{"compound": "La3YSb2", "space_group": "Ibam", "method": "r²SCAN+rVV10", "volume of the unit cell (24 atoms) [Å³]": 768.5}
{"compound": "trigonal CsPdRh₂Te₆", "space_group": "P3̄1m", "method": "DFT (r2SCAN)", "volume of the unit cell (Z = 2) [Å³]": 594.6}
{"compound": "UBe13", "space_group": "Fm-3c", "method": "DFT (r2SCAN)", "volume of the unit cell [Å³]": 1070, "number of atoms in the cell": 112}
{"compound": "C14H24Sn2", "space_group": "C2/m", "method": "r²SCAN+rVV10", "volume of the unit cell [Å³]": 843.4, "number of atoms in the cell": 80}